Computed values

## a-Ni50W33B17 (at.%)
r2SCAN results
remark: a learned potential made the glass
states at Fermi level: 0.67 per eV per atom
bare Sommerfeld coefficient: 1.9 ×10⁻⁴ k_B/K per atom

## SnIn2Zn [P4/mmm]
r2SCAN results
energy above hull: 162 meV/atom
cohesive energy: 2.23 eV/atom
states at Fermi level: 0.41 per eV per atom
unenhanced Sommerfeld coefficient: 3.92 mJ/(mol K²)
density: 7.20 g/cm³
formation energy with spin-orbit coupling: 0.155 eV/atom

## AlPt6Zr [P4/mmm]
r2SCAN results
energy above hull: 1 meV/atom
cohesive energy: 6.35 eV/atom
states at Fermi level: 0.48 per eV per atom
unenhanced Sommerfeld coefficient: 9.04 mJ/(mol K²)
density: 17.25 g/cm³
formation energy with spin-orbit coupling: -0.898 eV/atom

## Ga2Sc3Ge3 [I4cm]
r2SCAN results
energy above hull: 35 meV/atom
cohesive energy: 4.33 eV/atom
states at Fermi level: 0.45 per eV per atom
unenhanced Sommerfeld coefficient: 8.40 mJ/(mol K²)
density: 5.61 g/cm³